DFT results

Within r2SCAN, a (312) slab of Ge2 Mn1 in No. 140 is found to have a γ_surf of 1.0 J m⁻².
Within r2SCAN, Yb2IrGe2 in C2/m is found to have an unscreened intraband plasma energy of 2.70 eV, a lowest of the three principal unscreened plasma energies of 1.43 eV, an energy of the lowest plasmon mode of 15.61 eV, a solar-weighted absorptance of an optically thick sample of 49 %, a VLT (10 nm film) of 33 % and a hyperbolic bandwidth of 0.00 eV.
Within HSE06, Mn2 Na2 Se6 Si1 in No. 12 is found to have a calculated single-spin-channel band gap of 1.85 eV.
tetragonal trirutile CrTa2O6 was studied in r²SCAN+U, where its magnetic moment per atom equals 0.4 μB per atom.
Within r2SCAN, B2 K2 La2 O7 in No. 14 is found to have an electron effective mass of 1.30 m0.
Neutral He at an interstitial site in B3 Ir2 in No. 194 (70-atom cell) was studied in r2SCAN (remark: doubtful: the cell, or its vacuum, may be too small for this result), where its maximum atomic displacement in the host lattice equals 0.671 Å.
an Im-3m Na (110)/I-42d AgAlSe2 (101) junction was studied in r²SCAN+rVV10 (remark: this method failed a lab check: work of separation), where its interfacial work of separation equals 0.979 J m⁻².
A neutral Co interstitial in HfCoAl2 in P4/mmm (32-atom cell, from the pure elements) was studied in HSE06 (remark: doubtful: it includes the strain energy of another functional's geometry), where its E_f equals 2.8 eV.
Ca1 Sn6 Y1 in No. 123 was studied in r2SCAN, where its reflectance (λ = 450 nm) equals 73 %, its reflectance (λ = 550 nm) equals 78 %, its reflectance (λ = 633 nm) equals 79 % and its reflectance (λ = 650 nm) equals 79 %.
Al1 Cu2 Ni4 in No. 11 was studied in r2SCAN, where its magnetic moment per atom equals 0.0 μB per atom.
Within HSE06 + SOC, AlGaAs (37.5% Al)/ZnSSe (75% Se) grown on GaAs(110) is found to have a VBO (Al0.375Ga0.625As relative to ZnS0.25Se0.75) of 0.900 eV, a calculated band gap of Al0.375Ga0.625As of 1.811 eV and a calculated band gap of ZnS0.25Se0.75 of 2.367 eV.
A Zr substitutional on Ir in iridium(IV) oxide in No. 136 (1 in 8) was studied in PBEsol, where its substitution energy E_sub equals -6.6 eV.
Ag1 Cu1 In2 S4 in No. 82 was studied in r²SCAN+SOC, where its ΔEf equals -0.6 eV/atom.
Within PBEsol, KRb2Ag3O6 in C2/m (C2/m order with 67% unlike pairs) is found to have a total-energy difference E − E(ordered P2/m) of 0.138 meV atom⁻¹.
Within r2SCAN, Hf1 Si2 Zr3 in No. 42 is found to have a plasma frequency ωp of 3.41 eV, an RMS Fermi velocity of 4.43 ×10⁵ m/s, a ρλ of 20.0 ×10⁻¹⁶ Ω m², a lowest plasma frequency ωp of 2.76 eV, a plasma frequency along the direction where it is highest of 4.42 eV and a ρλ product along the best axis of 12.2 ×10⁻¹⁶ Ω m².
Rh5 Sb3 Sr1 in No. 63 was studied in r2SCAN, where its plasma frequency ωp equals 2.19 eV, its RMS Fermi velocity equals 2.80 ×10⁵ m/s, its ρλ equals 31.4 ×10⁻¹⁶ Ω m², its lowest plasma frequency ωp equals 1.64 eV, its plasma frequency along the direction where it is highest equals 2.51 eV and its ρλ product along the best axis equals 25.7 ×10⁻¹⁶ Ω m².
Ti4Zn2ON in C2/m (2 + 2 superlattice) was studied in r2SCAN, where its electronic density of states near the Fermi level (within about 0.4 eV) equals 0.580 states/eV per atom.
TcAlGe in I4mm was studied in r2SCAN, where its technetium 4d occupation number per atom equals 6.4, its occupied Tc 4d band centre relative to the VBM equals -2.29 eV, its aluminum 3p occupation number per atom equals 2.1, its occupied Al 3p band centre relative to the VBM equals -4.44 eV, its germanium 4s occupation number per atom equals 1.3 and its occupied Ge 4s band centre relative to the VBM equals -9.08 eV.
Within r²SCAN+U, SrFeF5 in P21/c is found to have a bulk modulus B0 of 63 GPa.
Within PBEsol, OsSb2Se in P21/c is found to have a D_calc of 9.10 g/cm³, an E_hull (compound itself excluded from the hull) of 49 meV atom⁻¹ and a density of states at the Fermi level of 0.01 per eV per atom.
Within r²SCAN+U+rVV10, C10H20MnO12 in No. 2 is found to have an oxygen 2p occupation number per atom of 4.8 and an occupied O 2p band centre relative to the VBM of -4.96 eV.
Within r2SCAN, Ga2 N1 Sr6 in No. 225 is found to have an elastic constant C11 of 40.9 GPa, an elastic constant C12 of 18.3 GPa and an elastic constant C44 of 23.1 GPa.
YbYO4 in Cm was studied in PBEsol, where its mean Yb-site bond distance (CN = 7) equals 2.270 Å.
Mg1 P3 Sb1 Sn2 Zn1 in No. 1 was studied in HSE06, where its ΔEf equals -0.3 eV/atom.
Within r2SCAN, Au3 Mg4 in No. 166 is found to have an imaginary part of the interband dielectric function at 3 eV of 6.4 and an imaginary part of the interband dielectric function at 5 eV of 3.8.
Within HSE06 + SOC, electrons in the conduction band of Ba3 N2 Sb2 Sr3 in No. 194 is found to have a maximum power factor divided by relaxation time at 300 K with a Seebeck coefficient magnitude of at least 100 μV/K of 5.8 ×10¹⁰ W/(m K² s).
Within MS1, carbon bisulfide in No. 64 (remark: doubtful) is found to have an electron effective mass of 2.11 m0.
Al3 Cu1 Ni2 Y3 in No. 189 was studied in TM, where its electronic density of states near the Fermi level (within about 0.2 eV) equals 0.680 states/eV per atom.
Within r2SCAN, Au1 C1 Ni1 Y2 in No. 123 is found to have a density of states at the Fermi energy of 0.63 per eV per atom.
Within r²SCAN+rVV10, Ga2 Mg1 Se2 Te2 in No. 1 (at 600 K) is found to have a κL,a of 2.0 W/m·K, a lattice thermal conductivity along the b axis of 2.2 W/m·K and a κL,c of 3.0 W/m·K.
Within r2SCAN, CaFe2O4-type strontium yttrate is found to have a specific heat capacity at 300 K of 0.451 J/(g K).
Within r2SCAN, Cl5 Cu1 Fr2 in No. 123 is found to have a D_calc of 4.125 g/cm³, a ⟨dNN⟩ of 2.666 Å, a unit-cell parameter a of 7.324 Å, a cell length c of 5.154 Å and a Cl-site bond distance averaged over the first neighbor shell of 2.383 Å.